DFT results

rhombohedral GaLaO3 [R-3c]; PET-MAD-S 1.6+D3(BJ) (machine-learned potential); unit cell volume (hexagonal axes) 349.3 Å³; number of formula units Z 6
Cu2HgSiTe3Se [Cm]; DFT (r2SCAN); unit cell volume (Z = 2) 425.6 Å³; volume per atom 26.60 Å³
NaSnSbBr₆ [P4₂nm, No. 102]; r2SCAN+rVV10; unit cell volume 602.6 Å³; number of atoms in the cell 18
Na₂ZnSnS₄ [I4̄2m, No. 121]; DFT (PBEsol); unit cell volume (16 atoms) 392.2 Å³
SeAt [P-1]; r2SCAN+rVV10; unit cell volume (4 atoms) 165.1 Å³
SrBiO₂Br [C2/m, No. 12]; DFT (PBE); unit cell volume (Z = 4) 442.6 Å³; volume per atom 22.13 Å³
SrMg₂P₂ [P3̄m1, No. 164]; r2SCAN+rVV10; unit cell volume 115.1 Å³; number of formula units Z 1
In₂AlP₂As [I4̄m2, No. 119]; DFT (PBE); unit cell volume (Z = 2) 302.8 Å³
YRu₃P₄ [P2₁/m, No. 11]; r2SCAN+rVV10; unit cell volume 238.6 Å³; number of formula units Z 2
rock-salt lutetium monoselenide [Fm3̄m, No. 225]; DFT (PBE); unit cell volume 179.2 Å³; number of atoms in the cell 8
MgIn2Se2S2 [R-3m]; r2SCAN+rVV10; unit cell volume (hexagonal axes, Z = 3) 535.7 Å³
SrGeN₂O₈ [C2/m, No. 12]; DFT (r2SCAN); unit cell volume 257.2 Å³; number of formula units Z 2; volume per atom 10.72 Å³
MgRhAgGa [F4̄3m, No. 216]; hybrid DFT (HSE06); unit cell volume (16 atoms) 245.2 Å³
TiMoSe [P4/nmm, No. 129]; rev-vdW-DF2; unit cell volume 104.8 Å³; number of formula units Z 2
ilmenite-type manganese metagermanate [R3̄, No. 148]; r2SCAN+U; unit cell volume (hexagonal axes) 314.1 Å³; number of atoms in the cell 30
Na₂Li₂TiS₂O₂ [C2/m, No. 12]; DFT (r2SCAN); unit cell volume (Z = 2) 248.0 Å³
CsCl-type PdLi [Pm3̄m, No. 221]; hybrid DFT (HSE06); unit cell volume 26.29 Å³; number of atoms in the cell 2; volume per atom 13.15 Å³
MgZn₃O₄ [Pm, No. 6]; MACE-MPA-0 (machine-learned potential); unit cell volume 98.69 Å³; number of formula units Z 1
Sc3Zr [Imm2]; DFT (r2SCAN); unit cell volume (Z = 2) 194.6 Å³; volume per atom 24.32 Å³
AgPbAs [P4₂/mmc, No. 131]; optB88-vdW; unit cell volume (6 atoms) 181.6 Å³
SrAu₂SnS₄ [I222, No. 23]; DFT (PBEsol); unit cell volume 391.8 Å³; number of formula units Z 2
NbAs [P-6m2]; DFT (PBE); unit cell volume (2 atoms) 35.43 Å³; volume per atom 17.72 Å³
BiSbSSeTe [Pm, No. 6]; HSE06+D3; unit cell volume (Z = 2) 294.9 Å³
Sn4Se5Te3 [P3m1]; r2SCAN+rVV10; unit cell volume (12 atoms) 325.1 Å³
TaW₃ [Cmmm, No. 65]; DFT (PBEsol); unit cell volume 128.5 Å³; number of formula units Z 2; volume per atom 16.06 Å³
tetragonal yttrium dicarbide; DFT (PBEsol); unit cell volume 80.76 Å³; number of formula units Z 2
ScAlCO [P63mc]; hybrid DFT (HSE06); unit cell volume 92.32 Å³; number of formula units Z 2
LiAgAlGaS₄ [I4̄, No. 82]; DFT (r2SCAN); unit cell volume 327.5 Å³; number of atoms in the cell 16
KAgF₂ [R3̄m, No. 166]; DFT (LDA); unit cell volume (hexagonal axes, Z = 3) 223.4 Å³
zinc-blende GaN [F-43m]; DFT (PBEsol); unit cell volume (8 atoms) 91.00 Å³
Ba₂Bi₂O₂TeS₂ [C2/m, No. 12]; DFT (r2SCAN); unit cell volume (18 atoms) 495.3 Å³
ZrNbSb [I4/mmm, No. 139]; DFT (r2SCAN); unit cell volume (Z = 4) 254.4 Å³